Computed values

Formula  Space group  Functional  Intensity reflection coefficient at 450 nm [%]  Intensity reflection coefficient at 550 nm [%]  Intensity reflection coefficient at 633 nm [%]  Intensity reflection coefficient at 650 nm [%]
orthorhombic Sc2TiRu2  Cmmm  r2SCAN meta-GGA  49  52  53  53
tetragonal NiSiAsO  P4/nmm  r2SCAN meta-GGA  45  48  48  48
monoclinic BaAu4Sn  C2/m  r2SCAN meta-GGA  52  61  63  63
hexagonal LaPdAu  P-62m  r2SCAN meta-GGA  41  41  48  49
YSc2Al  Immm  r2SCAN meta-GGA  52  54  54  54
Ta4CuP  P4/mcc  r2SCAN meta-GGA  55  57  54  54
hexagonal La3NiAl3Sn2  P-62m  r2SCAN meta-GGA  52  50  53  53
Ba2PdPt3In4  P-4m2  r2SCAN meta-GGA  42  60  64  65
La2Ag4InGa3  P-4m2  r2SCAN meta-GGA  45  54  58  60
orthorhombic Ta2CuSi  Amm2  r2SCAN meta-GGA  45  50  54  54
monoclinic Mg4NiBi  C2/c  r2SCAN meta-GGA  58  57  58  58
orthorhombic BaMg4Zn  Pmma  r2SCAN meta-GGA  71  70  68  68